Calculated properties

Mo8Ga40C (R-3) was studied in r2SCAN meta-GGA, where its cell volume V (hexagonal axes) equals 2521 Å³ and its number of formula units Z equals 3.